Computed values

a-HfSiO4–crystalline MoPt interface, interfacial oxygen 4.5 nm⁻² by r2SCAN (remark: a learned potential made the glass; this method failed its lab check) -> effective gate work function φm,eff 5.201 eV
a-HfSiO4–crystalline Ni interface, interfacial oxygen 4.5 nm⁻² by r2SCAN (remark: a learned potential made the glass; this method failed its lab check) -> effective gate work function φm,eff 6.075 eV
a-HfO2–crystalline HfTiC2 interface, interfacial oxygen 2 nm⁻² by r2SCAN (remark: a learned potential made the glass; this method failed its lab check) -> effective gate work function φm,eff 3.465 eV
a-HfSiO4–OsRu interface by r2SCAN (remark: a learned potential made the glass; this method failed a lab check: effective work function on HfO₂) -> effective gate work function φm,eff 4.661 eV
AgAl on amorphous Al2O3 by r2SCAN (remark: a learned potential made the glass; this method failed a lab check: effective work function on HfO₂) -> effective gate work function φm,eff 3.74 eV
a-ZrO2–crystalline TiVN2 interface, interfacial oxygen 2 nm⁻² by r2SCAN (remark: a learned potential made the glass; this method failed its lab check) -> effective gate work function φm,eff 4.362 eV
a-HfO2–largely disordered Tl interface by r2SCAN (remark: a learned potential made the glass; this method failed its lab check) -> effective gate work function φm,eff 3.816 eV
a-SiO2–Pb3Ta interface by r2SCAN (remark: a learned potential made the glass) -> effective gate work function φm,eff 3.998 eV, electrode work function (WF) after interface cleavage 3.906 eV, unrelaxed W_sep 0.067 J m-2
a-HfSiO4–crystalline TaTiN2 interface, interfacial oxygen 4.5 nm⁻² by r2SCAN (remark: a learned potential made the glass; this method failed its lab check) -> effective gate work function φm,eff 5.159 eV
a-HfO2–crystalline Zr3Mo interface by r2SCAN (remark: a learned potential made the glass; this method failed its lab check) -> effective gate work function φm,eff 3.676 eV
a-Al2O3–crystalline Ti3Mo interface, interfacial oxygen 2 nm⁻² by r2SCAN (remark: a learned potential made the glass; this method failed its lab check) -> effective gate work function φm,eff 3.700 eV
a-HfO2–crystalline TaTiN2 interface by r2SCAN (remark: a learned potential made the glass; this method failed its lab check) -> effective gate work function φm,eff 3.660 eV
a-HfSiO4–Co3Ni interface by r2SCAN (remark: a learned potential made the glass; this method failed a lab check: effective work function on HfO₂) -> effective gate work function φm,eff 4.562 eV
a-HfSiO4–W3Cr interface by r2SCAN (remark: a learned potential made the glass; this method failed a lab check: effective work function on HfO₂) -> effective gate work function φm,eff 4.263 eV
Rh3Ru on amorphous ZrO2 by r2SCAN (remark: a learned potential made the glass; this method failed a lab check: effective work function on HfO₂) -> effective gate work function φm,eff 4.644 eV
a-HfO2–crystalline ZrN interface, interfacial oxygen 7 nm⁻² by r2SCAN (remark: a learned potential made the glass; this method failed its lab check) -> effective gate work function φm,eff 4.503 eV